DFT results

With PBEsol+DMFT at 600 K, paramagnetic, we obtain for A-site-ordered perovskite Cr4Cu3YO12 (double counting: following, bands: pbesol, kelvin: 600) a band gap of the paramagnetic state from DMFT of 0.0 eV, a max. long-lived local moment m_z (DMFT, PM phase) of 2.42 μB and a maximum instantaneous local moment along a single axis (DMFT) of 2.72 μB.
With PBEsol+DMFT at 600 K with a fixed double counting, paramagnetic, we obtain for BeMn2 [I4/mcm] a band gap of the paramagnetic state from DMFT of 0.0 eV, a maximum instantaneous local moment along a single axis (DMFT) of 3.06 μB and a DMFT persistent local moment of 2.57 μB.
With PBEsol+DMFT at 600 K with a fixed double counting, paramagnetic, we obtain for Pd5NiB [Cm] (double counting: fixed, bands: pbesol, kelvin: 600) a band gap of the paramagnetic state from DMFT of 0.0 eV, a max. long-lived local moment m_z (DMFT, PM phase) of 0.67 μB and a maximum instantaneous local moment along a single axis (DMFT) of 1.07 μB.
With r²SCAN+DMFT at 600 K with a fixed double counting, paramagnetic, we obtain for FeB [Cmcm] (double counting: fixed, bands: r2scan, kelvin: 600) a band gap of the paramagnetic state from DMFT of 0.0 eV, a max. long-lived local moment m_z (DMFT, PM phase) of 0.89 μB and a maximum instantaneous local moment along a single axis (DMFT) of 1.88 μB. In the lab, FeB (Pnma) shows a band gap of 0 eV (a metal, no gap).
With PBEsol+DMFT at 600 K with a fixed double counting, paramagnetic, we obtain for NiBa2H5 [P4/nmm] (double counting: fixed, bands: pbesol, kelvin: 600) a band gap of the paramagnetic state from DMFT of 0.0 eV, a max. long-lived local moment m_z (DMFT, PM phase) of 0.44 μB and a maximum instantaneous local moment along a single axis (DMFT) of 0.98 μB.
With r²SCAN+DMFT at 600 K with a fixed double counting, paramagnetic, we obtain for Fe9Rh4Pd3 [Pm-3m] (double counting: fixed, bands: r2scan, kelvin: 600) a band gap of the paramagnetic state from DMFT of 0.0 eV, a max. long-lived local moment m_z (DMFT, PM phase) of 2.75 μB and a maximum instantaneous local moment along a single axis (DMFT) of 2.92 μB.
With PBEsol+DMFT at 600 K, paramagnetic, we obtain for MgCrN2 [R-3m] (double counting: following, bands: pbesol, kelvin: 600) a band gap of the paramagnetic state from DMFT of 0.0 eV, a DFT+DMFT mass enhancement factor of 2.71, a Sommerfeld parameter γ per f.u. in dynamical mean-field theory (DMFT) of 8.1 mJ/(mol K²), a max. long-lived local moment m_z (DMFT, PM phase) of 1.35 μB and a maximum instantaneous local moment along a single axis (DMFT) of 2.25 μB.
Calculations on Hf3V7CrAl [P3m1] (double counting: fixed, bands: r2scan, kelvin: 600) with r²SCAN+DMFT at 600 K with a fixed double counting, paramagnetic yield a band gap of the paramagnetic state from DMFT of 0.0 eV, a DFT+DMFT mass enhancement factor of 1.28, a DMFT persistent local moment of 1.02 μB and an instantaneous local moment from dynamical mean-field theory of 2.54 μB.
Calculations on Pt6FeTm [P4/mmm] (double counting: fixed, bands: pbesol, kelvin: 600) with PBEsol+DMFT at 600 K with a fixed double counting, paramagnetic (remark: 4f levels left out; 4f moments left out) yield a band gap of the paramagnetic state from DMFT of 0.0 eV, a max. long-lived local moment m_z (DMFT, PM phase) of 3.00 μB and a maximum instantaneous local moment along a single axis (DMFT) of 3.14 μB.
Calculations on Fe20Nb3B6 [Fm-3m] with r²SCAN+DMFT at 600 K with a fixed double counting, paramagnetic yield a band gap of the paramagnetic state from DMFT of 0.0 eV, a maximum instantaneous local moment along a single axis (DMFT) of 1.93 μB and a max. long-lived local moment m_z (DMFT, PM phase) of 0.81 μB.
With PBEsol+DMFT at 600 K with a fixed double counting, paramagnetic, we obtain for RuNiNd [Imma] (remark: 4f levels left out; 4f moments left out) a band gap of the paramagnetic state from DMFT of 0.0 eV, a DFT+DMFT mass enhancement factor of 1.28, a Sommerfeld parameter γ per f.u. in dynamical mean-field theory (DMFT) of 8.1 mJ/(mol K²), an instantaneous local moment from dynamical mean-field theory of 1.528 μB and a DMFT persistent local moment of 0.10 μB.
With PBEsol+DMFT at 600 K with a fixed double counting, paramagnetic, we obtain for Ti3GeN2 [P63/mmc] a band gap of the paramagnetic state from DMFT of 0.0 eV, a DFT+DMFT mass enhancement factor of 1.17, a Sommerfeld parameter γ per f.u. in dynamical mean-field theory (DMFT) of 7.0 mJ/(mol K²), a maximum instantaneous local moment along a single axis (DMFT) of 1.56 μB and a max. long-lived local moment m_z (DMFT, PM phase) of 0.09 μB.
Calculations on FeCo3 [Fm-3m] (double counting: fixed, bands: r2scan, kelvin: 600) with r²SCAN+DMFT at 600 K with a fixed double counting, paramagnetic yield a band gap of the paramagnetic state from DMFT of 0.0 eV, a max. long-lived local moment m_z (DMFT, PM phase) of 2.22 μB and a maximum instantaneous local moment along a single axis (DMFT) of 2.58 μB.
Calculations on V4SiC3 [P63/mmc] with r²SCAN+DMFT at 600 K with a fixed double counting, paramagnetic yield a band gap of the paramagnetic state from DMFT of 0.0 eV, a DFT+DMFT mass enhancement factor of 1.18, a Sommerfeld parameter γ per f.u. in dynamical mean-field theory (DMFT) of 16.0 mJ/(mol K²), a maximum instantaneous local moment along a single axis (DMFT) of 1.76 μB and a max. long-lived local moment m_z (DMFT, PM phase) of 0.17 μB.
Calculations on Ga3Co2 [P-3m1] (double counting: fixed, bands: pbesol, kelvin: 600) with PBEsol+DMFT at 600 K with a fixed double counting, paramagnetic yield a band gap of the paramagnetic state from DMFT of 0.0 eV, a DFT+DMFT mass enhancement factor of 1.42, a Sommerfeld parameter γ per f.u. in dynamical mean-field theory (DMFT) of 17.0 mJ/(mol K²), a max. long-lived local moment m_z (DMFT, PM phase) of 0.22 μB and a maximum instantaneous local moment along a single axis (DMFT) of 1.39 μB.
Calculations on L10 PdFe with r²SCAN+DMFT at 600 K with a fixed double counting, paramagnetic yield a band gap of the paramagnetic state from DMFT of 0.0 eV, a maximum instantaneous local moment along a single axis (DMFT) of 2.88 μB and a max. long-lived local moment m_z (DMFT, PM phase) of 2.71 μB.